DFT results

| compound | symmetry | method | remark | result |
|---|---|---|---|---|
| Rb2LiSc(BO3)2 | P-3m1 | HSE06 hybrid DFT | - | net magnetic moment 0.00 μB/formula unit |
| CsBa2Fe2F11 | No. 139 | r2SCAN+U | - | total spin moment 0.00 μB per formula unit |
| Co6MnO8 | No. 166 | GGA-PBEsol | another spin order may be lower | total magnetic moment per formula unit 2.80 μB |
| LiCu2O3 | No. 71 | r2SCAN+U+rVV10 | - | magnetic moment 0.00 μB/formula unit |
| FeNiP | No. 189 | WC | other calculations of this phase find no net moment | total spin moment per formula unit 1.21 μB |
| La8TcNi | No. 119 | r2SCAN meta-GGA | - | net magnetic moment per formula unit 0.00 μB |
| cubic perovskite BaFeO3 | - | TPSS | - | total magnetic moment per formula unit 3.54 μB |
| SrFeVO5 | No. 15 | r2SCAN+U | - | total spin moment 0.00 μB per formula unit |
| Ti2NbSb | Ama2 | r2SCAN meta-GGA | - | magnetic moment 1.66 μB/formula unit |
| Ba6Hf4Nb4O19 | I4/mmm | r2SCAN meta-GGA | - | magnetic moment 0.00 μB/formula unit |
| Ba3PbS4 | No. 47 | r2SCAN+rVV10 | - | net moment per formula unit 0.00 μB |
| Bi3GaS6 | No. 160 | HSE06+D3 | - | magnetic moment 0.00 μB per formula unit |
| GeAsH | R3m | GGA-PBEsol | - | net magnetic moment 0.00 μB per formula unit |
| ZrFeP | No. 189 | PW91 | other calculations of this phase find no net moment | magnetic moment 1.08 μB/formula unit |
| TiMoB4 | No. 191 | GGA-PBEsol | - | magnetic moment per formula unit 0.00 μB |
| Li7V2F11 | C2/m | r2SCAN+U | - | magnetic moment per formula unit 0.00 μB |